First-principles data

[r2SCAN meta-GGA] BiCa2O6Rb3 [#12]: effective electron mass at 15° to the a direction = 0.53 mₑ, electron effective mass along [010] = 0.60 mₑ, electron effective mass me* at 15° from the (001) normal = 0.69 mₑ
[SCAN+rVV10] Cd5SSeTe4Zn [#156], (1+1) SL (remark: doubtful: it includes the strain energy of another functional's geometry): formation energy from the elements = -0.5 eV/atom
[HSE06 hybrid DFT] boron nitride [#216], N vacancy paired with H in an interstitial position (V_N–H_i) (remark: v_N–H_i can rearrange into a lower defect; v_N can rearrange into a lower defect): binding energy (positive means attraction) for neutral defects = 5.32 eV
[r2SCAN meta-GGA] BiCa2Pd5 [#107]: n(Pd 4d) per atom summed over filled states = 9.6, centre of gravity of the occupied Pd 4d states with respect to the Fermi energy = -2.70 eV, n(Bi 6s) per atom summed over filled states = 1.8, centre of gravity of the occupied Bi 6s states with respect to the Fermi energy = -11.41 eV, n(Bi 6p) per atom summed over filled states = 3.5, centre of gravity of the occupied Bi 6p states with respect to the Fermi energy = -3.67 eV
[r2SCAN meta-GGA] NbPdPtTa [#99]: atomic volume = 17 Å³/atom
[r2SCAN meta-GGA] BGd3S6 [#36]: E above hull = 43 meV atom⁻¹, cohesive energy per atom = 5.45 eV/atom, ρ = 5.07 g/cm3
[r2SCAN meta-GGA] O33Ru10Sr11 [#2]: elastic modulus c24 = -11.5 GPa, elastic modulus c25 = -3.9 GPa, elastic modulus c26 = -2.2 GPa, elastic modulus c34 = 5.7 GPa, elastic modulus c35 = 13.4 GPa, elastic modulus c36 = 4.4 GPa
[HSE06 hybrid DFT] CoSi2(001) contact to Si(001) with a seven-fold interface and gallium substituted for silicon there, incorporated dose: 1.69x10^14 at/cm2 (remark: another sort of site lies lower; a nearly equal site gives another shift; an idealized interface; the same calculation in r2SCAN failed its lab check): n-type SBH modulation by the interfacial dopant, relative to the undoped contact = 0.23 eV
[r2SCAN meta-GGA] CoGeMn2 [#44], (011) facet, top layer Mn, then Ge: WF = 3.5 eV
[MACE-MPA-0 (machine-learned potential)] AsSb4Y5 [#139]: lowest zone-centre optic mode frequency (negative when imaginary) = 39.31 cm-1
[r2SCAN meta-GGA] Cs3KO8Ru2 [#164]: E above hull = 1 meV atom⁻¹, cohesive energy per atom = 4.23 eV/atom, ρ = 4.26 g/cm3
[r2SCAN meta-GGA] Be2H8LiNa3 [#164]: Vzz(Li) = -0.025 ×10²¹ V/m², quadrupole asymmetry parameter for lithium = 0.00, size of the Li NMR quadrupolar coupling CQ = 0.024 MHz, highest pure quadrupole resonance frequency of lithium = 0.012 MHz, Vzz(Be) = -0.28 ×10²¹ V/m², quadrupole asymmetry parameter for beryllium = 0.00